monoclinic PbSeTeZn (space group P2/m) / vdW-DF2 / volume of the conventional unit cell: 245.9 Å³ / number of formula units Z: 2
cubic NaO6ScTa2 (space group Fm-3m) / MACE-MPA-0 (machine-learned potential) / volume of the conventional unit cell (40 atoms): 505.6 Å³